Computed values

Compound & Symmetry & Method & Bare plasma frequency ω$_{pl}$ [eV] & rms electron group velocity at E$_{F}$ [×10⁵ m/s] & Interconnect figure of merit ρλ [×10⁻¹⁶ Ω m²] \\
\hline
Ga$_{3}$In & No. 225 & DFT (r2SCAN) & 10.61 & 14.6 & 6.68 \\